First-principles data

r2SCAN+rVV10 gives triclinic C9H15NO7S (P1) a hole effective mass m_h* at 11° from [001] of 5.1 m_0, an effective mass of holes at 17° to the ac-plane normal of 16 m_0 and a hole effective mass at 15° from the a axis of 30 m_0. r2SCAN+U gives tetragonal Mg14CoVO16 (P4/mmm) a m_h* (∥ c) of 30 m_0. r2SCAN gives tetragonal Nd2Fe2O3Se2 (I4/mmm) a basal-plane hole effective mass of 3.7 m_0. r2SCAN+rVV10 gives RaPb4Se5 (Immm) a m_h* along b of 0.25 m_0, a m_h* (∥ c) of 0.37 m_0 and an a-axis hole effective mass of 0.46 m_0.